- Zr4Zn2N in Fd-3m: r²SCAN G 55.7 GPa, tensile modulus 147 GPa, Poisson's coefficient ν 0.32, mass per unit volume 7.03 g cm⁻³, B 136 GPa, universal anisotropy index A^U 0.13
- orthorhombic Ni3Ca3Si2 in #62: r²SCAN energy width ΔE of the hyperbolic window 0.00 eV, mean imaginary dielectric constant ε₂ due to interband transitions at wavelengths of 800 to 2500 nm 36
- Sr10Al4Si6O in Immm: r²SCAN C11 88.7 GPa, C12 18.2 GPa, C13 23.7 GPa, C22 102 GPa, C23 21.9 GPa, C33 79.1 GPa
- rhombohedral ordered Cd0.8Zn0.2Se in #160, fluorine-on-selenium substitution, 3a (0, 0, 0.65), allowed μ_i giving the lowest defect ΔH_f: r2SCAN+rVV10 with HSE06 band edges (remark: further charges may be stable) defect formation energy at mid-gap 0.70 eV
- Sr2Pd4Bi3Sb in P-4m2: r2SCAN+rVV10 5s orbital population per Sb atom (occupied states) 1.7, mean energy of the filled antimony 5s states measured from the Fermi level -9.48 eV, 5p orbital population per Sb atom (occupied states) 3.7, mean energy of the filled antimony 5p states measured from the Fermi level -3.24 eV
- tetragonal Fe4ZrP2 in #136: r²SCAN electric field gradient V_zz at Zr 1.01 ×10²¹ V/m², Zr quadrupolar asymmetry parameter η_Q 0.71, magnitude of the Zr quadrupole coupling constant 4.28 MHz, Zr NQR frequency ν_NQR (highest line) 1.19 MHz, electric field gradient V_zz at Fe -2.41 ×10²¹ V/m², Fe quadrupolar asymmetry parameter η_Q 0.39
- YSc2Hf3N6 in C2/m: r²SCAN C46 14.2 GPa
- SrSiP2 in I-42d, (110) surface: r²SCAN surface energy γ 0.65 J/m^2